DFT results

DFT-r2SCAN gives Hf4Ge2N3 (space group P-3m1) a volume of the conventional unit cell of 128.0 Å³, a number of atoms in the cell of 9 and a volume per atom of 14.22 Å³. DFT-r2SCAN predicts that monoclinic Ta₄NbSn (space group No. 12) has a volume of the conventional unit cell (Z = 2) of 223.6 Å³. DFT-PBE gives tetragonal AgCuCd₂ (space group No. 123) a volume of the conventional unit cell of 71.78 Å³ and a number of atoms in the cell of 4. DFT-r2SCAN gives hexagonal Zr₆AlSn (space group No. 187) a volume of the conventional unit cell of 173.8 Å³ and a number of formula units Z of 1. CHGNet 0.3.0 (machine-learned potential) gives monoclinic ordered Sn₀.₂₅Si₀.₇₅O₂ (space group No. 10) a volume of the conventional unit cell (12 atoms) of 108.5 Å³. r²SCAN+D3 predicts that monoclinic KHg₅Br₁₁ (space group No. 12) has a volume of the conventional unit cell of 1082 Å³, a number of formula units Z of 2 and a volume per atom of 31.82 Å³. DFT-r2SCAN predicts that RhGa3 (space group Cmcm) has a volume of the conventional unit cell of 249.0 Å³ and a number of atoms in the cell of 16. DFT-r2SCAN predicts that tetragonal CsTb₃Cu₈Ge₈ (space group No. 123) has a volume of the conventional unit cell (20 atoms) of 372.8 Å³. PET-OMat-S (machine-learned potential) predicts that tetragonal ordered Sn₀.₅Ge₀.₅N (space group No. 122) has a volume of the conventional unit cell of 237.5 Å³ and a number of atoms in the cell of 16. rMS-RPBEl predicts that cubic PtSe₂ (space group No. 205) has a volume of the conventional unit cell of 233.9 Å³ and a number of atoms in the cell of 12. HISS predicts that hexagonal LuHgPb (space group No. 194) (remark: doubtful: the cell's symmetry or starting geometry may have kept it from a lower structure) has a volume of the conventional unit cell (6 atoms) of 152.7 Å³. MACE-MPA-0 (machine-learned potential) predicts that orthorhombic Y₂NiPdAs₂ (space group No. 26) has a volume of the conventional unit cell (12 atoms) of 233.0 Å³. DFT-r2SCAN gives cubic RaSiF₆ (space group No. 216) a volume of the conventional unit cell (32 atoms) of 545.9 Å³. DFT-r2SCAN gives tetragonal GdPdAuIn (space group No. 129) a volume of the conventional unit cell of 164.3 Å³, a number of formula units Z of 2 and a volume per atom of 20.54 Å³. DFT-PBE gives trigonal ordered In₀.₅Ga₀.₅P (space group No. 156) a volume of the conventional unit cell of 95.72 Å³ and a number of atoms in the cell of 4. PET-OMat (a learned potential that was trained on PBE), at its own relaxed structure and not DFT's gives B1 RbF a volume of the conventional unit cell of 189.1 Å³, a number of formula units Z of 4 and a volume per atom of 23.64 Å³. BLYP predicts that tetragonal Fe₅WSi₄ (space group No. 123) has a volume of the conventional unit cell (10 atoms) of 115.1 Å³. PBE+U predicts that rhombohedral NaCa₃V₄O₁₂ (space group No. 148) has a volume of the conventional unit cell (hexagonal axes, 60 atoms) of 670.8 Å³. r²SCAN+D4 gives orthorhombic LiAsTeS (space group No. 26) a volume of the conventional unit cell (8 atoms) of 193.0 Å³. DFT (LDA) gives Sr3PdAl3Ge2 (space group P-62m) a volume of the conventional unit cell (9 atoms) of 196.0 Å³. PET-MAD-S 1.6 (machine-learned potential) gives tetragonal AlSb (space group No. 136) a volume of the conventional unit cell (Z = 4) of 247.4 Å³. MACE-MPA-0 (machine-learned potential) predicts that monoclinic In₆S₇ (space group No. 11) has a volume of the conventional unit cell of 626.5 Å³, a number of formula units Z of 2 and a volume per atom of 24.10 Å³. PET-OMAD-S (machine-learned potential) gives orthorhombic MgHgZnS₃ (space group No. 44) a volume of the conventional unit cell (12 atoms) of 266.5 Å³. DFT-PBEsol predicts that orthorhombic BaLa₃Te₄ (space group No. 65) has a volume of the conventional unit cell of 550.0 Å³ and a number of formula units Z of 2. DFT-PBEsol gives monoclinic CoIr₂ (space group No. 15) a volume of the conventional unit cell (Z = 4) of 153.6 Å³. DFT-r2SCAN predicts that cubic NbMnPtAl (space group No. 216) has a volume of the conventional unit cell (16 atoms) of 248.2 Å³ and a volume per atom of 15.51 Å³. SevenNet-l3i5 (machine-learned potential) gives orthorhombic Sr₄AuInN₂ (space group No. 38) a volume of the conventional unit cell (Z = 2) of 406.7 Å³ and a volume per atom of 25.42 Å³. r²SCAN-L predicts that cubic TiAgCu₄ (space group No. 216) has a volume of the conventional unit cell of 322.6 Å³, a number of formula units Z of 4 and a volume per atom of 13.44 Å³. DFT-r2SCAN gives cubic PtO₂ (space group No. 205) a volume of the conventional unit cell of 120.0 Å³ and a number of atoms in the cell of 12. DFT-r2SCAN gives trigonal SrBi₂S₆ (space group No. 162) a volume of the conventional unit cell of 253.6 Å³ and a number of atoms in the cell of 9. r²SCAN+rVV10 predicts that tetragonal V₂MnFeRu₄ (space group No. 139) has a volume of the conventional unit cell (Z = 2) of 211.1 Å³. DFT-HSE06 gives trigonal SrZnCu₂As₂ (space group No. 164) a volume of the conventional unit cell of 111.3 Å³ and a number of formula units Z of 1.